Calculated properties

Crystal	Symmetry	Functional	Remark	Result
TlNbTeO6	Ima2	DFT-HSE06	-	cell volume 545.8 Å³; number of atoms in the cell 36
La2IrPd3Ge4	P4mm	DFT-r2SCAN	-	conventional cell volume 193.3 Å³; number of atoms in the cell 10; volume per atom 19.33 Å³
monoclinic vanadium(II) oxide (VO)	No. 12	r²SCAN+U	-	conventional cell volume 212.8 Å³; number of atoms in the cell 20
tetragonal Mo3W	No. 123	DFT-PBE	-	conventional cell volume 63.32 Å³; number of formula units Z 1; volume per atom 15.83 Å³
trigonal NiPd2Si6	No. 164	DFT-PBEsol	-	unit-cell volume (Z = 1) 134.3 Å³; volume per atom 14.92 Å³
monoclinic Au4Mg5Ge	No. 12	DFT-r2SCAN	-	unit cell volume (20 atoms) 354.2 Å³; volume per atom 17.71 Å³
hexagonal Zn2IrGe	No. 194	DFT-PBEsol	-	conventional cell volume (8 atoms) 121.9 Å³
rhombohedral AlRu4Fe2Ge	No. 166	DFT-r2SCAN	-	unit-cell volume (hexagonal axes) 315.6 Å³; number of atoms in the cell 24; volume per atom 13.15 Å³
rhombohedral MoSr3O6	No. 148	r²SCAN+U	-	volume of the conventional unit cell (hexagonal axes, Z = 6) 956.4 Å³
CdCo4O8	C2/m	r²SCAN+U	-	cell volume (26 atoms) 293.3 Å³
Pd4CuGaAs	P4/mmm	DFT-PBEsol	-	unit-cell volume 103.2 Å³; number of formula units Z 1; volume per atom 14.75 Å³
trigonal Cd2MgSe3	No. 156	PET-MAD-S 1.6 (machine-learned potential)	-	cell volume (6 atoms) 167.9 Å³
tetragonal CrW2V13Ta4B16	No. 87	DFT-r2SCAN	-	volume of the conventional unit cell 740.9 Å³; number of formula units Z 2; volume per atom 10.29 Å³
monoclinic sodium tellurate(IV) (Na2TeO3)	No. 4	DFT-r2SCAN	-	unit cell volume (12 atoms) 176.4 Å³
monoclinic Al3AgY2	No. 8	DFT-r2SCAN	-	conventional cell volume 256.2 Å³; number of atoms in the cell 12
Hf2Ga	P63/mmc	DFT-r2SCAN	-	unit cell volume (6 atoms) 115.3 Å³
orthorhombic SnMgSTe	No. 38	MS-B86bl	-	volume of the unit cell 215.0 Å³; number of formula units Z 2
C15H10F2O	P-1	r²SCAN+rVV10	-	unit cell volume (56 atoms) 539.8 Å³; volume per atom 9.640 Å³
monoclinic Ti4S5Se3	No. 6	BEEF-vdW	-	cell volume V 264.6 Å³; number of formula units Z 1
ScNbS2	P21/m	DFT-r2SCAN	-	unit cell volume (8 atoms) 135.0 Å³
cubic Ga3Na3Sb4O12	No. 220	DFT-r2SCAN	-	unit cell volume (88 atoms) 1627 Å³
monoclinic niobium oxide phosphate	No. 14	DFT-HSE06	-	cell volume V (56 atoms) 809.2 Å³; volume per atom 14.45 Å³
tetragonal La2BaS4	No. 122	r²SCAN+rVV10	-	conventional cell volume 709.2 Å³; number of formula units Z 4
orthorhombic Ta2LiNaSe6	No. 65	DFT-PBEsol	-	unit cell volume 455.4 Å³; number of formula units Z 2; volume per atom 22.77 Å³
orthorhombic Sn2GeSi5	No. 35	GFN1-xTB (tight binding)	-	unit cell volume 377.9 Å³; number of formula units Z 2
tetragonal AgVTi	No. 139	DFT-r2SCAN	-	unit cell volume (12 atoms) 200.6 Å³
triclinic Rb2AsPS4	No. 1	DFT-r2SCAN	-	conventional cell volume (8 atoms) 252.0 Å³
monoclinic Ni6Pd2Co	No. 12	DFT-PBEsol	-	volume of the unit cell 205.7 Å³; number of formula units Z 2
SrAc2H8	Immm	DFT-r2SCAN	-	unit-cell volume (22 atoms) 297.7 Å³; volume per atom 13.53 Å³
monoclinic SnSi3O8	No. 5	SevenNet-0 (machine-learned potential)	-	cell volume V 397.0 Å³; number of formula units Z 2
Bi2O3	Pccn	DFT-HSE06	-	unit cell volume (Z = 4) 384.0 Å³
orthorhombic Fe8Zr2SiGe3	No. 38	HISS	doubtful: the cell isn't fully relaxed	conventional cell volume 419.3 Å³; number of formula units Z 2